Computed values

* C₁₂H₂₈N₁₂O₂ [P1̄]: r2SCAN+rVV10 unit cell volume (Z = 1) 435.2 Å³
* Fe₂Co₇Al₃ [Immm]: EAM (force field) unit cell volume (24 atoms) 290.6 Å³
* ScMn2Ga5 [P4/mmm]: r²SCAN unit cell volume (8 atoms) 125.5 Å³
* GaO(OH) [R3m]: PBEsol unit cell volume (hexagonal axes, Z = 3) 104.5 Å³
* Co₆Ge₂Si [Amm2]: r²SCAN unit cell volume (18 atoms) 204.7 Å³
* BeCdSe₂ [Cm]: PET-OMAD-S+D3(BJ) (machine-learned potential) unit cell volume (Z = 4) 337.5 Å³
* Na₂MgH₄ [I4/mmm]: r²SCAN unit cell volume 171.2 Å³, number of atoms in the cell 14
* MoRuAs₂ [P2₁/m]: r²SCAN unit cell volume 126.6 Å³, number of atoms in the cell 8
* Ag₅BiF₈ [C2/m]: PET-MAD-S 1.6 (machine-learned potential) unit cell volume 453.5 Å³, number of atoms in the cell 28
* TlNbF₃ [Pm3̄m]: r²SCAN unit cell volume 83.65 Å³, number of formula units Z 1
* Pb₂GeSi₉ [P3m1]: PET-MAD-S 1.6 (machine-learned potential) unit cell volume (12 atoms) 280.1 Å³, volume per atom 23.34 Å³
* MnNiAl₄ [I4₁/amd]: r²SCAN unit cell volume (Z = 4) 314.6 Å³
* MnCrC₂O₆ [R3̄]: PET-OMat-S (machine-learned potential) unit cell volume (hexagonal axes) 318.4 Å³, number of atoms in the cell 30, volume per atom 10.61 Å³
* Ag2TaNbO6 [Fm-3m]: PBEsol unit cell volume 493.5 Å³, number of formula units Z 4
* MgTa₂O₆ [C2/m]: PBEsol+U (remark: doubtful: the cells may differ in a second way, such as a distortion that only some of them made, so their differences needn't come from the stated change) unit cell volume 222.1 Å³, number of atoms in the cell 18
* Sr₂AuIn₃ [Cm]: r2SCAN+SOC unit cell volume 335.8 Å³, number of atoms in the cell 12
* Cd₂Hf₇O₁₆ [R3̄]: SevenNet-0 (machine-learned potential) unit cell volume (hexagonal axes, Z = 3) 932.9 Å³, volume per atom 12.44 Å³
* spinel Ni₂GeO₄: HSE12s unit cell volume (Z = 8) 551.2 Å³
* Y₂PdCd [P4/mmm]: LDA unit cell volume (4 atoms) 87.96 Å³
* KLiNbCl₆ [F4̄3m]: SevenNet-l3i5 (machine-learned potential) unit cell volume 989.9 Å³, number of atoms in the cell 36
* La₂AuZnSi₂ [P6̄m2]: r²SCAN unit cell volume 139.0 Å³, number of formula units Z 1, volume per atom 23.17 Å³
* Li2RaSiS4 [I-42m]: optB86b-vdW unit cell volume (Z = 2) 361.5 Å³
* Hf₂NbN₂ [R3m]: PBE unit cell volume (hexagonal axes, 15 atoms) 201.2 Å³
* CaInVF6 [P312]: SevenNet-l3i5 (machine-learned potential) unit cell volume (Z = 1) 170.8 Å³